Within optB88-vdW, cubic Na₃SbS₄ [P4̄3m] is found to have a volume of the unit cell (Z = 1) of 234.0 Å³.

cubic ErS [Fm3̄m] was studied in DFT-PBE (remark: not the ground state), where its volume of the unit cell equals 172.8 Å³ and its number of formula units Z equals 4.

Within DFT-PBEsol, tetragonal Ca₂Zr₂Ni₃O₈ [I4/mmm] is found to have a volume of the unit cell of 358.5 Å³, a number of atoms in the cell of 30 and a volume per atom of 11.95 Å³.

Within PET-OMat (a learned potential that was trained on PBE), at its own relaxed structure and not DFT's, C15 LaRh₂ is found to have a volume of the unit cell of 456.2 Å³ and a number of formula units Z of 8.